DFT results

We ran PBEsol+DMFT on Hägg carbide (Fe₅C₂) and found that its maximum long-time d-shell magnetic moment in the paramagnetic phase is 1.034 Bohr magnetons, its largest instantaneous d-electron local moment is 2.035 Bohr magnetons and its mass enhancement m*/m is 2.013.

We ran PBEsol+DMFT on Y₃CoZn₂ (P4/mmm, tetragonal) and found that its maximum long-time d-shell magnetic moment in the paramagnetic phase is 0.603 Bohr magnetons, its largest instantaneous d-electron local moment is 1.547 Bohr magnetons and its mass enhancement m*/m is 1.668.

When CrRh₄ (I4/m, tetragonal) is calculated with PBEsol+DMFT, the maximum long-time d-shell magnetic moment in the paramagnetic phase is 1.900 Bohr magnetons, the largest instantaneous d-electron local moment is 2.789 Bohr magnetons and the mass enhancement m*/m is 2.166.

We ran PBEsol+DMFT on Zr2MnPt9 (P4/mmm) and found that its maximum long-time d-shell magnetic moment in the paramagnetic phase is 4.217 Bohr magnetons and its largest instantaneous d-electron local moment is 4.290 Bohr magnetons.